{"compound": "BaLiP", "space_group": "#187", "method": "DFT-r2SCAN", "cell volume V (3 atoms) [Å³]": 76.28}
{"compound": "LaNiAuGe2", "space_group": "I-4m2", "method": "DFT-r2SCAN", "cell volume V (10 atoms) [Å³]": 191.2, "volume per atom [Å³]": 19.12}
{"compound": "Fe2GaN", "space_group": "P21", "method": "DFT-PBEsol", "cell volume V [Å³]": 83.01, "number of formula units Z": 2}
{"compound": "Zn3Mg3S2Se4", "space_group": "#156", "method": "DFT-PBEsol", "cell volume V (12 atoms) [Å³]": 276.7}
{"compound": "In3Al5", "space_group": "#38", "method": "DFT-PBEsol", "cell volume V [Å³]": 331.1, "number of formula units Z": 2, "volume per atom [Å³]": 20.69}
{"compound": "Mn2VBa3O9", "space_group": "#166", "method": "PBE+U", "cell volume V (hexagonal axes, 45 atoms) [Å³]": 622.8, "volume per atom [Å³]": 13.84}
{"compound": "InNiRhZr", "space_group": "#216", "method": "DFT-HSE06", "cell volume V (16 atoms) [Å³]": 259.8}
{"compound": "BaAu2Ge", "space_group": "P63/mmc", "method": "DFT-HSE06", "cell volume V (8 atoms) [Å³]": 209.5}
{"compound": "Ba24Ge7SiO40", "space_group": "#119", "method": "r²SCANh", "cell volume V (144 atoms) [Å³]": 2468}
{"compound": "Li4CaCdSn2", "space_group": "R-3m", "method": "PBE+rVV10L", "cell volume V (hexagonal axes, Z = 3) [Å³]": 486.6, "volume per atom [Å³]": 20.27}
{"compound": "NbIr2", "space_group": "Fd-3m", "method": "DFT-HSE06", "cell volume V [Å³]": 377.3, "number of formula units Z": 8}
{"compound": "FeBa2TeO6", "space_group": "#12", "method": "r²SCAN+U", "cell volume V [Å³]": 573.2, "number of formula units Z": 4}
{"compound": "NbW2", "space_group": "#65", "method": "DFT-r2SCAN", "cell volume V [Å³]": 197.9, "number of atoms in the cell": 12}
{"compound": "GaNbZr", "space_group": "#139", "method": "DFT-PBEsol", "cell volume V (Z = 4) [Å³]": 220.7}
{"compound": "C", "space_group": "Fd-3m", "method": "rev-vdW-DF2", "cell volume V [Å³]": 45.75, "number of atoms in the cell": 8}
{"compound": "NiCa4O5", "space_group": "#12", "method": "DFT-r2SCAN", "cell volume V (Z = 2) [Å³]": 254.4}
{"compound": "NiLa2LiO6", "space_group": "#148", "method": "DFT-PBEsol", "cell volume V (hexagonal axes, Z = 3) [Å³]": 325.5}
{"compound": "As2Sb2S3", "space_group": "R-3m", "method": "DFT (LDA)", "cell volume V (hexagonal axes) [Å³]": 451.2, "number of formula units Z": 3, "volume per atom [Å³]": 21.48}
{"compound": "V2NbC", "space_group": "#63", "method": "DFT-r2SCAN", "cell volume V (Z = 4) [Å³]": 189.4}
{"compound": "Sn2Se3", "space_group": "C2/m", "method": "r²SCAN+rVV10", "cell volume V [Å³]": 535.2, "number of atoms in the cell": 20}
{"compound": "Cs2LiSbCl6", "space_group": "P4/mmm", "method": "PET-OMat-S (machine-learned potential)", "cell volume V (10 atoms) [Å³]": 323.5}
{"compound": "Hf2GaN", "space_group": "P63/mmc", "method": "DFT-r2SCAN", "cell volume V (8 atoms) [Å³]": 123.0}
{"compound": "WMo3", "space_group": "C2/m", "method": "DFT-r2SCAN", "cell volume V (32 atoms) [Å³]": 502.7, "volume per atom [Å³]": 15.71}
{"compound": "TiPbLiH6", "space_group": "#131", "method": "PET-OMat-S (machine-learned potential)", "cell volume V [Å³]": 209.5, "number of atoms in the cell": 18, "volume per atom [Å³]": 11.64}